- Li3Cu [Pm-3m, cubic]: r²SCAN volume of the conventional unit cell (4 atoms) 60.49 Å³, volume per atom 15.12 Å³